compound & theory & remark & result \\
\hline
cubic HfPdSn(100)/cubic SrZrO3(100) stack & r2SCAN+rVV10 & - & W_sep 1.62 J m-2; shortest interatomic distance across the interface 2.11 Å; dipole potential step across the interface 2.26 eV \\
TiN(001) deposited on Ti-terminated Ti2AlN(0001) & r2SCAN+rVV10 & - & W_sep 3.13 J m-2; W_adh (upper limit 2 × metal surface energy) 3.13 J m-2; wetting angle θ 41.0 deg; interfacial separation 2.08 Å \\
Au(111) deposited on LaScO3(001) & r2SCAN+rVV10 & this method failed a lab check: a work of adhesion's change between two substrates & W_sep 0.86 J m-2; W_adh (upper limit 2 × metal surface energy) 0.86 J m-2; wetting angle θ 107 deg \\
hcp Er(0001)/delafossite PtCoO2(0001) stack, lattice match 3 & r2SCAN+rVV10 & - & W_sep 6.40 J m-2; shortest interatomic distance across the interface 2.45 Å; interfacial contact potential -2.04 eV \\
Fd-3m YPt2(110) on Fm-3m Cs2ZrCl6(110) & r2SCAN+rVV10 & this method failed a lab check: work of separation & W_sep 0.52 J m-2 \\
fcc Cu(111)/hexagonal PtSn(10-11) stack & r2SCAN+rVV10 & - & W_sep 2.53 J m-2; shortest interatomic distance across the interface 2.37 Å; interfacial contact potential 0.0347 eV \\
2H delafossite AgAlO2(10-10)/tetragonal LaOF(100) stack & r2SCAN+rVV10 & - & W_sep 0.74 J m-2; shortest interatomic distance across the interface 2.26 Å; dipole potential step across the interface 0.34 eV \\
R3m BaTiO3(11-20) on C2/m Sb2AsS2(20-1) & r2SCAN+rVV10 & - & W_sep 0.51 J m-2; shortest interatomic distance across the interface 2.30 Å; dipole potential step across the interface -0.54 eV \\
tetragonal ZrSiS(001)/tetragonal FePt(100) stack & r2SCAN+rVV10 & - & W_sep 2.09 J m-2; shortest interatomic distance across the interface 2.31 Å; interfacial contact potential 0.109 eV \\
orthorhombic AlInN2(010) [wurtzite (10-10)]/4H SiC(11-20) stack & r2SCAN+rVV10 & - & W_sep 2.75 J m-2; shortest interatomic distance across the interface 1.59 Å; dipole potential step across the interface -0.89 eV \\
antifluorite Rh2P(111)/orthorhombic HfTe5(010) stack & r2SCAN+rVV10 & - & W_sep 0.90 J m-2; shortest interatomic distance across the interface 2.54 Å; interfacial contact potential 0.22 eV \\
orthorhombic HfGeTe4(010)/half-Heusler HoNiSb(110) stack & r2SCAN+rVV10 & - & W_sep 0.74 J m-2; shortest interatomic distance across the interface 2.46 Å; dipole potential step across the interface 0.78 eV \\